First-principles data

Compound	Space group	Method	Result
AlB2InP4	I-42m	LAK	cell volume V 275.2 Å³; number of formula units Z 2
As4Ga2MgSi	I-42m	r2SCAN meta-GGA	cell volume V (Z = 2) 369.8 Å³
hafnium tin germanide (Hf6Sn2Ge)	P-62m	DFT (PBEsol)	cell volume V 185.5 Å³; number of atoms in the cell 9
B2BeO8Sn4	P-4	r2SCAN meta-GGA	cell volume V (Z = 1) 235.2 Å³
NbPO5	Ima2	r2SCAN meta-GGA	cell volume V 623.3 Å³; number of formula units Z 8
AsBaBiMg2	P3m1	AM05	cell volume V 152.0 Å³; number of atoms in the cell 5
bismuthinite (bismuth sulphide)	Pnma	PET-OMat (a learned potential that was trained on PBE), at its own relaxed structure and not DFT's	cell volume V (20 atoms) 527.4 Å³
hafnium titanium nitride (HfTi2N3)	C2/m	SevenNet-l3i5 (machine-learned potential)	cell volume V (12 atoms) 124.1 Å³
thallium indium selenide (TlInSe3)	R3m	DFT-LDA	cell volume V (hexagonal axes, 15 atoms) 363.4 Å³
AgCaLaSe2Te	Cmcm	r2SCAN+rVV10	cell volume V 683.5 Å³; number of atoms in the cell 24
cadmium mercury zinc telluride (CdHg2ZnTe4)	I-4	Stillinger-Weber (force field)	cell volume V (16 atoms) 517.9 Å³; volume per atom 32.37 Å³
gold chromium sulfide (AuCrS2)	R-3m	HSE06 hybrid DFT	cell volume V (hexagonal axes) 233.2 Å³; number of atoms in the cell 12
cubic vanadium(IV) carbide	-	vdW-DF-cx	cell volume V 70.77 Å³; number of formula units Z 4
S3SeW2	Cm	PET-MAD-S 1.6+D3(BJ) (machine-learned potential)	cell volume V 222.0 Å³; number of formula units Z 2
sodium zinc arsenide (Na13Zn4As3)	R3m	DFT (PBE)	cell volume V (hexagonal axes) 1474 Å³; number of formula units Z 3; volume per atom 24.57 Å³
B19 IrMo	Pmma	DFT (PBEsol)	cell volume V (Z = 2) 58.16 Å³
rubidium copper gold oxide (Rb2CuAuO4)	Amm2	r2SCAN meta-GGA	cell volume V (16 atoms) 331.5 Å³; volume per atom 20.72 Å³
ZrRuNiMg intermetallic	F-43m	BEEF-vdW	cell volume V (Z = 4) 256.0 Å³; volume per atom 16.00 Å³
beta-tritin tetranitride	P6_3/m	DFT-LDA	cell volume V (14 atoms) 227.1 Å³
InBSb2	P3m1	MACE-MPA-0 (machine-learned potential)	cell volume V (12 atoms) 302.7 Å³
Sc3Cu2Ga intermetallic	Fd-3m	r2SCAN meta-GGA	cell volume V (Z = 16) 1679 Å³
beryllium orthosilicate (Be2SiO4)	Cmmm	r2SCAN meta-GGA	cell volume V 102.2 Å³; number of atoms in the cell 14
silver bismuth fluoride (AgBiF5)	C2/c	r2SCAN meta-GGA	cell volume V 506.0 Å³; number of atoms in the cell 28
I6Li2Te	P-31m	r2SCAN+D3(BJ)	cell volume V (9 atoms) 316.7 Å³
barium ruthenium iridium germanide (Ba2RuIrGe2)	P-4m2	r2SCAN+rVV10	cell volume V 154.0 Å³; number of formula units Z 1
Cs2Mg5Sn3 intermetallic	I4/mmm	r2SCAN meta-GGA	cell volume V (20 atoms) 631.6 Å³
AlAsIn4Sb4	R3m	vdW-DF-cx	cell volume V (hexagonal axes, 30 atoms) 992.1 Å³; volume per atom 33.07 Å³
B2 AuZn	Pm-3m	DFT (PBEsol)	cell volume V 30.62 Å³; number of atoms in the cell 2
chromium copper telluride (Cr4CuTe8)	F-43m	HSE06 hybrid DFT	cell volume V 1374 Å³; number of atoms in the cell 52
Ti2CS	P63/mmc	vdW-DF2	cell volume V (8 atoms) 107.0 Å³
MnNi3	P63/mmc	r2SCAN meta-GGA	cell volume V (8 atoms) 89.92 Å³
Ta2Ru4NiPt intermetallic	P4/mmm	r2SCAN meta-GGA	cell volume V (8 atoms) 114.3 Å³